Computed values

When Ni4Sn in Imma is calculated with DFT (r2SCAN), the magnetisation is 0.27 T and the spin polarisation at Fermi level is -39 %.